| Crystal | Space group | Case | Functional | Remark | Result |
|---|---|---|---|---|---|
| Sc2Cu2C | R-3m | - | GGA-PBEsol | - | average DOS within approximately ±0.2 eV of the Fermi level 0.413 states/eV per atom; VRH shear modulus G 37.27 GPa; isotropic Young's modulus in the Voigt–Reuss–Hill (VRH) scheme 99.89 GPa; elastic constant C11 156.3 GPa; elastic constant C12 74.05 GPa; elastic constant C13 83.87 GPa |
| Cs₄CaMn₃Cl₁₂ | Im3̄m | - | r²SCAN+U+rVV10 | - | total magnetic moment per atom 0.00 μB/atom |
| Ca9CdO10 | C2/m | O vacancy, site 8j at 0.25 0.1 0.25 | r²SCAN with HSE06 band edges | further charges may be stable | emission bandwidth at room temperature for electron capture by a center of charge +2 0.53 eV |
| Sc₀.₅Mg₀.₅B₂ | P6/mmm | randomly mixed alloy | r2SCAN meta-GGA | - | atomic volume 9.8 Å^3/atom |
| SrCa₃Mg | Pm3̄m | In-on-Mg substitution, 1 in every 6 substituted | GGA-PBEsol | - | average DOS within approximately ±0.4 eV of the Fermi level 1.067 states/eV per atom |
| Pb₃SnSeTe₃ | P4/mmm | - | GGA-PBEsol | - | frequency of the lowest Γ-point optical mode (negative values denote imaginary frequencies) -28.20 cm^-1 |
| Ca₈Rh₂Au₃ | Cmmm | - | r2SCAN meta-GGA | - | plasma energy 2.73 eV; r.m.s. Fermi speed 4.65 ×10⁵ m/s; bulk resistivity × electron mean free path 31.4 ×10⁻¹⁶ Ω m²; lowest Drude plasma frequency 2.34 eV; largest principal plasma frequency 2.96 eV; ρλ product along the best axis 25.9 ×10⁻¹⁶ Ω m² |
| amorphous Ge0.7Ga0.3O1.85 on 4H-SiC | - | - | dielectric-dependent PBE0 | a learned potential made the glass | theoretical Eg of the dielectric 6.133 eV |